At the r2SCAN level, Ca2Ni4Ga3Ge (space group P-4m2) shows a N(E_F) of 0.57 per eV per atom.

According to r2SCAN+U, cubic BaFeO3 has a N(E_F) of 0.17 per eV per atom.

According to r2SCAN, SrSn2Ge2 (space group P-3m1) has a N(E_F) of 0.22 per eV per atom.

According to r2SCAN, TaWSi4 (space group C2/m) has a N(E_F) of 0.23 per eV per atom.

At the r2SCAN level, HfTi3Si4 (space group Pm) shows a N(E_F) of 0.24 per eV per atom.

According to r2SCAN, Cu2FeSn3S8 (space group R-3m) has a N(E_F) of 0.039 per eV per atom.

At the r2SCAN level, Rh6In2Sn3B2 (space group P-62m) shows a N(E_F) of 0.29 per eV per atom.

At the r2SCAN level, TiNbVW (space group F-43m) shows a N(E_F) of 0.87 per eV per atom.

At the r2SCAN level, FeAsO (space group P21/c) shows a N(E_F) of 0.21 per eV per atom.

According to r2SCAN, La2Au3ZnGe4 (space group P-4m2) has a N(E_F) of 0.29 per eV per atom.

At the r2SCAN level, La2Mg3Pt2Al (space group Cm) shows a N(E_F) of 0.47 per eV per atom.

According to r2SCAN, HfIrGe (space group P-62m) has a N(E_F) of 0.13 per eV per atom.

According to r2SCAN, Mg8IrAg2 (space group Immm) has a N(E_F) of 0.30 per eV per atom.

At the r2SCAN level, In (space group Fmmm) shows a N(E_F) of 0.45 per eV per atom.

At the r2SCAN level, Sc2Zn3Ga4 (space group Cmce) shows a N(E_F) of 0.35 per eV per atom.

At the r2SCAN level, C14 Laves phase ZrRu2 shows a N(E_F) of 0.96 per eV per atom.